First-principles data

- Zr5Mn4Ru (P4/mmm): SevenNet-0 (machine-learned potential) unit-cell volume (10 atoms) 165.7 Å³
- Ru2B3 (P6_3/mmc): LDA unit-cell volume 91.01 Å³, number of atoms in the cell 10
- AcF2I (P-3m1): HSE06+D3(BJ) unit-cell volume 186.0 Å³, number of atoms in the cell 8
- Na4SnSe4 (P-421c): r²SCAN+rVV10 unit-cell volume 472.7 Å³, number of atoms in the cell 18
- Ba2Mg2P2O (I4/mmm): vdW-DF2 unit-cell volume (14 atoms) 338.4 Å³
- Pt8Co2ZnHg (I4/mmm): MACE-MPA-0 (machine-learned potential) unit-cell volume 363.6 Å³, number of formula units Z 2
- CuNbWO6 (R3): HSE06 unit-cell volume (hexagonal axes) 324.5 Å³, number of atoms in the cell 27, volume per atom 12.02 Å³
- tetragonal HfH2: PBEsol unit-cell volume 50.84 Å³, number of formula units Z 2, volume per atom 8.473 Å³
- AgHg2GaSe4 (I-42m): PET-OMAD-S (machine-learned potential) unit-cell volume 423.8 Å³, number of atoms in the cell 16, volume per atom 26.49 Å³
- LiYPo2 (R-3m): PBEsol unit-cell volume (hexagonal axes, Z = 3) 354.6 Å³
- C40 TaSi2 (P6_222): r2SCAN unit-cell volume (Z = 3) 129.7 Å³, volume per atom 14.41 Å³
- ScZrW3C5 (P3m1): r2SCAN unit-cell volume (Z = 1) 110.7 Å³, volume per atom 11.07 Å³